CdAu2Sn (Fm-3m) by vdW-DF-cx -> cell volume V 319.4 Å³, number of formula units Z 4
Pt5CoCu4Bi2 (Cm) by PBEsol -> cell volume V 366.6 Å³, number of formula units Z 2
VMnAl2 (F-43m) by optB86b-vdW -> cell volume V 204.5 Å³, number of formula units Z 4
Nb4RuRhAl6 (P-3m1) by r2SCAN -> cell volume V (12 atoms) 185.1 Å³, volume per atom 15.43 Å³
Sc2TiN3 (I4/mmm) by r2SCAN+rVV10 -> cell volume V 127.2 Å³, number of formula units Z 2
Al2CS (I-42d) by r2SCAN -> cell volume V (Z = 4) 242.8 Å³
BaRuSnP (P4/nmm) by r2SCAN+rVV10 -> cell volume V 201.3 Å³, number of formula units Z 2
KMnSbSe3 (P2_1/m) by r2SCAN+rVV10 -> cell volume V 355.2 Å³, number of formula units Z 2, volume per atom 29.60 Å³